Simulation summary

1. FeAlGe (P42/mmc): SevenNet-0 (machine-learned potential) cell volume (Z = 2) 87.30 Å³
2. Ba<sub>3</sub>Bi<sub>4</sub>O<sub>12</sub> (#229): r²SCAN cell volume 626.6 Å³, number of atoms in the cell 38
3. BiGdS<sub>3</sub> (#8): MACE-MPA-0 (machine-learned potential) cell volume 605.4 Å³, number of atoms in the cell 20
4. Ca<sub>6</sub>RhTe<sub>2</sub> (#189): r²SCAN+rVV10 unit cell volume (Z = 1) 266.4 Å³
5. Ag<sub>2</sub>Al<sub>5</sub>Mn<sub>9</sub> (#99): r²SCAN unit-cell volume 227.5 Å³, number of atoms in the cell 16
6. Ga2BiSb (P-4m2): optB88-vdW unit cell volume (Z = 1) 128.8 Å³
7. AlTa (#141): PET-MAD-S 1.6 (machine-learned potential) unit cell volume (Z = 4) 132.1 Å³
8. FeTi2S4 (C2/m): LDA unit cell volume (14 atoms) 200.5 Å³
9. AlNaS<sub>3</sub>SeZn<sub>2</sub> (#8): optB88-vdW cell volume V (16 atoms) 356.5 Å³
10. Mg3ZnS3Te (Pm): r²SCAN unit cell volume 193.0 Å³, number of formula units Z 1, volume per atom 24.12 Å³
11. Ir<sub>5</sub>La<sub>8</sub>Ni (#82): r²SCAN unit cell volume (28 atoms) 723.5 Å³, volume per atom 25.84 Å³
12. V4Mn (I4/m): HSE cell volume (10 atoms) 123.9 Å³
13. Pb<sub>4</sub>Se<sub>5</sub>Sr (#71): GGA-PBEsol unit cell volume (20 atoms) 575.0 Å³
14. PbRh (#191): GGA-PBEsol unit cell volume (6 atoms) 123.4 Å³
15. AlYZn (#186): r²SCAN unit-cell volume (Z = 2) 123.7 Å³, volume per atom 20.62 Å³
16. beta-gallium(III) nitride: PBEsol+D3 cell volume 93.56 Å³, number of formula units Z 4
17. RhTa<sub>2</sub>Zn (#129): r²SCAN cell volume (Z = 4) 253.1 Å³, volume per atom 15.82 Å³
18. AgSH (P212121): r²SCAN unit cell volume (12 atoms) 220.7 Å³, volume per atom 18.39 Å³
19. Sn2TaO6 (Pnna): r²SCAN+rVV10 conventional cell volume (72 atoms) 894.2 Å³, volume per atom 12.42 Å³
20. dhcp aluminum: r²SCAN cell volume V 63.68 Å³, number of atoms in the cell 4, volume per atom 15.92 Å³
21. Br<sub>4</sub>Cs<sub>2</sub>O<sub>2</sub>Os (#12): r²SCAN volume of the unit cell 595.4 Å³, number of formula units Z 2, volume per atom 33.08 Å³
22. Mg<sub>2</sub>Sn<sub>5</sub> (#127): r²SCAN volume of the conventional unit cell 355.3 Å³, number of atoms in the cell 14
23. rocksalt lead(II) sulfide: GGA-PBE cell volume V 217.3 Å³, number of atoms in the cell 8
24. Cl<sub>8</sub>FeK<sub>6</sub> (#71): r²SCAN+U+rVV10 unit-cell volume (Z = 2) 924.0 Å³
25. Ag<sub>2</sub>Br<sub>6</sub>Rh (#162): r²SCAN+D3(BJ) unit cell volume 239.7 Å³, number of atoms in the cell 9, volume per atom 26.63 Å³
26. InPS<sub>4</sub> (#82): optB86b-vdW conventional cell volume (12 atoms) 289.3 Å³, volume per atom 24.11 Å³
27. F<sub>8</sub>NbNi (#65): r²SCAN+U+rVV10 unit cell volume 235.2 Å³, number of formula units Z 2
28. CaCo<sub>4</sub>P<sub>4</sub>Rb (#123): GGA-PBE unit cell volume (10 atoms) 171.1 Å³, volume per atom 17.11 Å³
29. Hg2STe (P3m1): GGA-PBE unit cell volume 127.4 Å³, number of formula units Z 1
30. CsSe<sub>3</sub>V (#20): GGA-PBEsol unit cell volume 546.4 Å³, number of formula units Z 4
31. CuF<sub>5</sub>Mg<sub>3</sub>Sb (#4): r²SCAN+rVV10 conventional cell volume (Z = 8) 1051 Å³
32. HfS<sub>3</sub>SeSn (#6): HSE06+D3(BJ) unit cell volume 133.0 Å³, number of formula units Z 1, volume per atom 22.17 Å³